DFT results

* amorphous W56N39Zr5: r2SCAN meta-GGA (remark: a learned potential made the glass; this method failed its lab check) total thermal conductivity κ$_{tot}$ at room temperature 3.26 W/m-K, 300 K electronic heat conductivity λ$_{e}$ 2.74 W/m-K, lattice thermal conductivity at room temperature 0.52 W/m-K